DFT results

1. Cs2NaInH6 [Fm-3m]: HSE06 theoretical energy gap 2.21 eV
2. Ag2AuGaF6 [C2/m]: HSE06 theoretical energy gap 2.84 eV
3. SbTe3 [P4/mmm]: r²SCAN+rVV10 theoretical energy gap 0.00 eV
4. TaRh2Ru [P4/mmm]: HSE06 theoretical energy gap 0.00 eV
5. Cd2TeSe [R3m]: GW (G0W0 from r²SCAN) theoretical energy gap 1.30 eV
6. Zr3Si4C7 [R3m]: HSE06 theoretical energy gap 1.40 eV
7. Ba2MgAl7 [P-4m2], on the lattice of Ba2ZnAl7: HSE06 theoretical energy gap 0.00 eV
8. Mg7Zn [P-6m2], +1% uniaxial strain along [1-100]: HSE06 theoretical energy gap 0.00 eV
9. HfPd6Ge6 [P6/mmm]: HSE06 theoretical energy gap 0.00 eV
10. Ca2HfO4 [Pbam]: GW (G0W0 from r²SCAN) theoretical energy gap 6.27 eV
11. Cu2NiO4 [C2/m]: HSE06 theoretical energy gap 1.59 eV
12. SrTiO3 [R-3], -1.5% biaxial strain in the (10-10) plane: HISS theoretical energy gap 6.14 eV; vs measured: unstrained SrTiO3 (Pm-3m): band gap = 3.2 eV (bulk)
13. Nb7Ti [I4/mmm]: HSE06 theoretical energy gap 0.00 eV; vs measured: Nb0.875Ti0.125 (alloy, Im-3m): band gap = 0 eV (a metal, no gap)
14. Mg2CdZnSe4 [Amm2]: HSE06 theoretical energy gap 2.55 eV
15. SrLa2S2F4 [I4/mmm], +1% biaxial strain in the (001) plane: GW (G0W0 from HSE06) theoretical energy gap 3.71 eV
16. CaAc2CoO6 [P21/c]: HSE06 theoretical energy gap 3.14 eV
17. Li4CrVO6 [C2]: r²SCAN+U theoretical energy gap 1.21 eV
18. C7H6ClN5Zn [Cc]: r²SCAN+rVV10 theoretical energy gap 3.70 eV
19. Cs2ZrO3 [Cmcm]: r²SCAN+rVV10 theoretical energy gap 4.41 eV
20. Pd3PtPb4 [Pm], on the lattice of Pd3PtSn4: r²SCAN+SOC theoretical energy gap 0.00 eV
21. Ca2RuO5 [P212121]: r2SCAN theoretical energy gap 0.45 eV
22. double perovskite Cs2NaMoCl6: HSE06 theoretical energy gap 3.62 eV
23. TlZnInBr4 [P21/m]: HSE06 theoretical energy gap 3.65 eV
24. Rb2AsCl5 [P21/c]: HSE06 theoretical energy gap 4.38 eV
25. In5As3Se3 [Cm]: r²SCANh theoretical energy gap 1.22 eV
26. Rb2ReCl6 [Fm-3m], (111) surface, 5.7 Å film: HSEsol (remark: not the ground state) theoretical energy gap 2.99 eV
27. CsPtAtO6 [P312]: r2SCAN theoretical energy gap 1.17 eV
28. Ga4Al2AsSb5 [C2]: r2SCAN theoretical energy gap 0.80 eV
29. NiPd3Se6 [R3]: HSE06 theoretical energy gap 0.00 eV
30. calcite-type GaBO3, on the r2SCAN structure: HSE06 theoretical energy gap 6.26 eV
31. PbxSc1−xS (x = 0.733) [Fm-3m], random-alloy phase: HSE06 (remark: The cell didn't keep the structure that is given, since its atoms moved up to 1.2 Å from their sites and it was strained by 10%, so its values are those of a distorted form) theoretical energy gap 0.74 eV
32. BaRuRhP2 [I-4m2]: r2SCAN theoretical energy gap 0.00 eV